First-principles data

## CaPd2Au10 in #69
r²SCAN results
reflectance (450 nm): 51 %
reflectance (550 nm): 56 %
reflectance (633 nm): 60 %
reflectance (650 nm): 61 %

## GaSnSe3 in #36
r2SCAN+rVV10 results
reflectance (450 nm): 32 %
reflectance (550 nm): 32 %
reflectance (633 nm): 34 %
reflectance (650 nm): 34 %

## Nb2RhPt in #139
r²SCAN results
reflectance (450 nm): 58 %
reflectance (550 nm): 64 %
reflectance (633 nm): 63 %
reflectance (650 nm): 63 %

## Nb2NiGe2 in #12
r²SCAN results
reflectance (450 nm): 49 %
reflectance (550 nm): 51 %
reflectance (633 nm): 54 %
reflectance (650 nm): 53 %